Q: What does r²SCAN+rVV10 give for Ba6Nb5S17 (P1)?
A: The elastic shear modulus is 15.1 GPa, the E is 40.8 GPa, the Poisson coefficient is 0.35, the density ρ is 4.43 g/cm³, the incompressibility K is 45.0 GPa and the elastic anisotropy (universal index) is 2.8.

Task: estimate the r2SCAN result for the (11-24) surface of TiPtAl (P63/mmc).
Answer: vacuum work function 4.16 eV

Q: What does r²SCAN+rVV10 give for C3H7O2N (P-1)?
A: The E_above_hull is 107 meV atom⁻¹, the cohesive energy is 4.35 eV per atom and the density ρ is 1.31 g/cm³.

Q: What does r2SCAN give for BaPtCd2 (Cmcm)?
A: The atomic volume is 26.1 Å³/atom.

Task: estimate the PET-MAD-S 1.6 (machine-learned potential) result for Al3As2Sb (P3m1).
Answer: frequency of the lowest Γ-point optical mode (negative values denote imaginary frequencies) 39.34 cm⁻¹, mean phonon thermal conductivity κph at a temperature of 300 K 31.11 W/(m K), 300 K lattice thermal conductivity (LTC) transverse to the c axis 37.86 W/(m K), lattice contribution to the c-axis thermal conductivity at 300 K 17.59 W/(m K) and average lattice thermal conductivity of the isotopically pure crystal at 300 K 31.41 W/(m K)

Task: estimate the r²SCAN+rVV10 result for Br2 C2 N2 O2 (P212121).
Answer: ΔHf 0.22 eV per atom

Task: estimate the PET-OMat-S (machine-learned potential) result for Al1 Cu2 Ga1 Se4 (Aem2).
Answer: ΔHf -0.52 eV per atom

Q: What does PBEsol give for Cu3 Mn3 Se8 (R-3m) (all spins aligned parallel)?
A: The computed bandgap is 0.00 eV.